Computed values

formula  space group  system  functional  remark  result
YZn5  No. 194  -  r2SCAN  -  (ρλ)_max (worst transport axis) 29.5 ×10⁻¹⁶ Ω m²
NaLi3SiO4  No. 88  vacancy on the O sublattice (V(O)), Wyckoff site 16f, x = 0.1, y = 0.41, z = 0.45, optimal growth conditions for forming this defect  r2SCAN with HSE06 band edges  further charges may be stable  E_form at the VBM (q = +1) -2.21 eV
HfPt9In2  No. 123  -  r2SCAN  -  electric field gradient asymmetry η at the hafnium nucleus 0.00; Vzz at the In nucleus 0.91 ×10²¹ V/m²; electric field gradient asymmetry η at the indium nucleus 0.00
BaSrAl  No. 63  -  r2SCAN  -  total magnetic moment per atom 0.18 μB per atom
CuGaCr4S8  F-43m  -  r2SCAN  -  absolute value of the nuclear quadrupole coupling constant of gallium 0.860 MHz; highest-frequency Ga NQR line 0.430 MHz; Vzz at the Cr nucleus -0.46 ×10²¹ V/m²; electric field gradient asymmetry η at the chromium nucleus 0.30; absolute value of the nuclear quadrupole coupling constant of chromium 1.66 MHz; highest-frequency Cr NQR line 0.843 MHz
Cu2HgSiTe3S  Cm  Te vacancy, site 2a at 0.64 0 0.19, in the growth that favours it most  r2SCAN+rVV10 with HSE06 band edges  -  E_form (EF at midgap) 1.43 eV
SrRh2Ge  No. 63  -  r2SCAN  -  B0 112 GPa
C4H8Cl2O2Sn  No. 14  -  r2SCAN+rVV10  -  band-gap shift per unit pressure 56.4 meV/GPa; calculated volumetric deformation potential of the energy gap -0.68 eV; calculated volume deformation potential of the minimum direct band gap -0.68 eV; inverse volume compressibility 12.1 GPa
Bi3TiO7  No. 20  (001) slab, outermost layer Bi2O3, subsurface 2 O and, on the other side, outermost layer 2 O, subsurface BiTi  r2SCAN  -  average surface energy 0.46 J/m^2; directionally averaged mean tensile surface stress f 0.0 N/m
Rb3NaMo2O8  No. 164  -  r2SCAN  -  Rb 4p PDOS per atom integrated over occupied states 6.0; occupied Rb 4p band center relative to the valence band maximum -8.21 eV; Mo 4d PDOS per atom integrated over occupied states 3.5; occupied Mo 4d band center relative to the valence band maximum -2.97 eV; O 2p PDOS per atom integrated over occupied states 4.9; occupied O 2p band center relative to the valence band maximum -1.28 eV
Au2PdGa  No. 123  -  r2SCAN  -  Fermi-level DOS projected onto Au 5d orbitals (per eV per Au atom) 0.17; Fermi-level DOS projected onto Pd 4d orbitals (per eV per Pd atom) 0.53; Fermi-level DOS projected onto Ga 4s orbitals (per eV per Ga atom) 0.092; Fermi-level DOS projected onto Ga 4p orbitals (per eV per Ga atom) 0.72
La2Ir2Al  No. 15  -  r2SCAN  -  stiffness matrix element C44 24.6 GPa; stiffness matrix element C55 28.3 GPa; stiffness matrix element C66 29.1 GPa; stiffness matrix element C15 -7.4 GPa; stiffness matrix element C25 6.3 GPa; stiffness matrix element C35 0.6 GPa
Ba2Cd2P3  No. 12  -  r2SCAN+rVV10  -  effective mass of holes in the b direction 0.24 m_0; hole mass 3° off the ab-plane normal 0.61 m_0; m* of holes at 3° from the a-axis 11 m_0
α-quartz SiO2  No. 154  interstitial O complexed with Zr replacing Si (O(i)–Zr(Si))  PBE0  -  (2+/1+) charge transition level above the VBM 1.30 eV; (1+/0) charge transition level above the VBM 1.99 eV; acceptor ionization energy (0/1-) 4.09 eV; (1-/2-) charge transition level above the VBM 4.65 eV
CsW2(NO2)F14  Pa-3  -  r2SCAN+rVV10  -  cell volume per atom 15.0 Å³ per atom
LiTeF5  No. 9  -  r2SCAN  -  conduction-band effective mass 1.50 m_0
SrVF6  No. 2  -  r2SCAN+U  without LO-TO splitting  top zone-centre optical mode 631 cm^-1
Mn2Co4SiGe  No. 123  -  PBEsol+DMFT  -  highest long-lived on-site d-electron moment in the paramagnetic (PM) phase 3.370 μ_B; maximum equal-time d-shell moment 3.553 μ_B
omega-RhCu2Al7  -  -  r2SCAN  -  B0 125 GPa
CaMn2HfO6  No. 146  -  r2SCAN+U shifted to the HSE06 gap  -  calculated absorption onset relative to the band gap 0.35 eV; direct-transition absorption onset at α = 10 × 10⁴ cm⁻¹ 1.91 eV; absorption coefficient at 589 nm from direct transitions 25 per μm; ideal solar cell efficiency for a 0.5 μm thick absorber with direct absorption only 19.5 %
stannite Ag2ZnGeSe4  -  -  PBEsol  -  lowest zone-center optical phonon frequency (negative if imaginary) 35.29 cm^-1
ScAuSn(110) (F-43m)/PbTe(110) (Fm-3m), fit 2  -  -  r2SCAN+rVV10  -  work of separation 1.65 J/m^2; minimum interfacial distance 2.85 angstrom; dipole-induced potential shift at the interface 0.406 eV
RuSeS  No. 43  -  HSE06  -  calculated band gap 1.43 eV
chalcopyrite GaSb0.5As0.5  -  -  r2SCAN+rVV10  without LO-TO splitting  top zone-centre optical mode 258 cm^-1
BaZnSi3  I-4m2  -  r2SCAN+D4+SOC  -  cell volume per atom 20.3 Å³ per atom
AgCu2SiF8  No. 2  -  r2SCAN+U  -  cell volume per atom 12.4 Å³ per atom
CaMgIn4S8  No. 160  calculated at 300 K  r2SCAN  -  percentage ratio of third-order to harmonic forces under classical thermal sampling 20; percentage contribution of four-phonon processes to the scattering of heat-carrying phonons 8; 100 × κC/(κP + κC) 15
BaLaInO4  P21/c  -  r2SCAN  -  stiffness matrix element C46 -0.8 GPa
TaSe3  No. 11  -  r2SCAN+rVV10  -  one-dimensional r.m.s. amplitude of vibration of tantalum atoms at 0 K 0.029 angstrom; one-dimensional r.m.s. amplitude of vibration of selenium atoms at 0 K 0.039 angstrom
Na2Mn2PdO6  No. 12  -  r2SCAN+U  -  total magnetic moment per atom 0.00 μB per atom
SrIrZn2Ga  No. 123  193Ir Mössbauer spectrum  r2SCAN  -  Ir isomer shift δ (vs. Ir metal) 0.66 mm/s
ordered Sc0.125Al0.875N  No. 8  -  r2SCAN  -  stiffness matrix element C44 109 GPa; stiffness matrix element C55 109 GPa; stiffness matrix element C66 110 GPa; stiffness matrix element C15 -1.8 GPa; stiffness matrix element C25 4.1 GPa; stiffness matrix element C35 -0.3 GPa